compound; space group; system; method; remark; formation energy with Fermi level in mid gap [eV]
AgIn3P2Te2; P-4m2; C on P's site, in the growth that favours it most; r²SCAN+rVV10 with HSE06 band edges; -; 2.78
ZnAs2O4; P21/c; N on O's site, site 4e at 0.39 0.63 0.08, in the growth that favours it most; r²SCAN+rVV10 with HSE06 band edges; -; 2.42
Ag3NbSe2S2; Cmm2; Nb vacancy, in the growth that favours it most; r²SCAN+rVV10 with HSE06 band edges; -; 2.31
CdZn7Se8; F-43m; Cd vacancy, in the growth that favours it most; r²SCAN with HSE06 band edges; further charges may be stable; 1.00
monoclinic ordered Mg0.5Cd0.5O; Cm; Mg vacancy (V(Mg)), Wyckoff site 2a, (x, y, z) = (0, 0, 0), atomic chemical potentials minimizing the defect formation energy; r²SCAN with HSE06 band edges; further charges may be stable; 4.23
AgCd2InS4; I-42m; Tm on Cd's site, in the growth that favours it most; r²SCAN+rVV10 with HSE06 band edges; -; 1.03
tetragonal AgCuCdGeSe4; I-4; antisite Ag on the Cd sublattice (Ag(Cd)), under the most favorable growth conditions for the defect; r²SCAN+rVV10 with HSE06 band edges; -; 0.34
rhombohedral CdGaSbS; R3m; antisite Sb on the S sublattice (Sb(S)), under the most favorable growth conditions for the defect; r²SCAN+rVV10 with HSE06 band edges; -; 0.37
orthorhombic Rb2Li14Pb3O14; Immm; F dopant on an O site (F(O)), Wyckoff 8m, x = 0.29, y = 0, z = 0.25, optimal growth conditions for forming this defect; r²SCAN with HSE06 band edges; further charges may be stable; 0.28
beta-tantalum oxynitride; -; Ti dopant on a Ta site (Ti(Ta)), under the most favorable growth conditions for the defect; r²SCAN with HSE06 band edges; -; 1.60
spinel zinc thioaluminate; -; Zn vacancy (V(Zn)), under the most favorable growth conditions for the defect; r²SCAN with HSE06 band edges; -; 0.56
tetragonal AgCuHgSiS4; I-4; F dopant on a S site (F(S)), under the most favorable growth conditions for the defect; r²SCAN with HSE06 band edges; -; 0.82
trigonal lithium hexafluorohafnate; P-31m; O dopant on a F site (O(F)), under the most favorable growth conditions for the defect; r²SCAN with HSE06 band edges; -; 1.54
monoclinic K3NaTh2O6; C2/c; Mg dopant on a Na site (Mg(Na)), under the most favorable growth conditions for the defect; r²SCAN with HSE06 band edges; -; 0.98
Si2ON2; Cmc21; interstitial Mo, in the growth that favours it most; r²SCAN with HSE06 band edges; further charges may be stable; 6.50
schafarzikite-type zinc antimonite; -; Sn dopant on a Sb site (Sn(Sb)), under the most favorable growth conditions for the defect; r²SCAN with HSE06 band edges; -; 1.34
Ag2MgSiSe3S; Cm; Se vacancy, site 2a at 0.66 0 0.25, in the growth that favours it most; r²SCAN with HSE06 band edges; -; 1.93
tetragonal YZnAsO; P4/nmm; interstitial H atom (H(i)), under the most favorable growth conditions for the defect; r²SCAN with HSE06 band edges; -; 1.79
tetragonal LiBeP; P4/nmm; C dopant on a P site (C(P)), under the most favorable growth conditions for the defect; r²SCAN with HSE06 band edges; -; 1.61
cubic ordered In0.75Ga0.25P; P-43m; O dopant on a P site (O(P)), under the most favorable growth conditions for the defect; r²SCAN with HSE06 band edges; -; 1.63
lithium niobate-type magnesium metatitanate; -; Li dopant on a Mg site (Li(Mg)), under the most favorable growth conditions for the defect; r²SCAN with HSE06 band edges; -; 0.52
monoclinic ordered Ga0.75Al0.25N; Pm; Al vacancy (V(Al)), under the most favorable growth conditions for the defect; r²SCAN with HSE06 band edges; -; 7.08
CdSe; P63mc; Ag on Cd's site, site 2b at 1/3 2/3 0.25, in the growth that favours it most; r²SCAN+rVV10 with HSE06 band edges; further charges may be stable; 0.66
rhombohedral ordered Sr0.5Ca0.5F2; R-3m; Sr vacancy (V(Sr)), under the most favorable growth conditions for the defect; r²SCAN with HSE06 band edges; further charges may be stable; -1.42
hexagonal ordered W0.5Mo0.5Se2; P-6m2; Re dopant on a Mo site (Re(Mo)), under the most favorable growth conditions for the defect; r²SCAN+rVV10 with HSE06 band edges; -; 0.78
monoclinic GeIrSe; P21; Br dopant on a Se site (Br(Se)), Wyckoff site 2a, (x, y, z) = (0.34, 0.26, 0.94), atomic chemical potentials minimizing the defect formation energy; r²SCAN with HSE06 band edges; -; 1.53
tetragonal Ag2GaAlS4; I-4; antisite Ga on the Ag sublattice (Ga(Ag)), Wyckoff site 2a, (x, y, z) = (0, 0, 0), atomic chemical potentials minimizing the defect formation energy; r²SCAN with HSE06 band edges; further charges may be stable; 1.34
monoclinic Ag2HgSnTe2S2; C2; interstitial H atom (H(i)), under the most favorable growth conditions for the defect; r²SCAN+rVV10 with HSE06 band edges; -; 0.92
orthorhombic Ag2BiO3; Pnn2; O vacancy (V(O)), equilibrated with the material's decomposition phases, lattice site 4c (0.11, 0.71, 0.51); r²SCAN with HSE06 band edges; further charges may be stable; 0.61
tetragonal Ag2BeSnSe4; I-4; N dopant on a Se site (N(Se)), under the most favorable growth conditions for the defect; r²SCAN+rVV10 with HSE06 band edges; -; 2.78
Ag3HfF7; Cm; F vacancy, site 4b at 0.36 0.19 0.86, in the growth that favours it most; r²SCAN with HSE06 band edges; further charges may be stable; 0.70
stannite CZGS; -; antisite Zn on the Cu sublattice (Zn(Cu)), under the most favorable growth conditions for the defect; r²SCAN with HSE06 band edges; further charges may be stable; 0.59